barium tetragermanate-type BaSi₄O₉ (P321), temperature: 300 by Boltzmann equation in the hybrid HSE06 → mean width of the phonons, as a share of their frequency, at 300 K by the Boltzmann equation in HSE06 0.83 %, share of the lattice thermal conductivity that is tunnelling between modes at 300 K by the Boltzmann equation in HSE06 11.04 %
monoclinic Ba₃SrMg₄F₁₆ (Cm), temperature: 300 by Boltzmann equation in the hybrid HSE06 → mean width of the phonons, as a share of their frequency, at 300 K by the Boltzmann equation in HSE06 11.90 %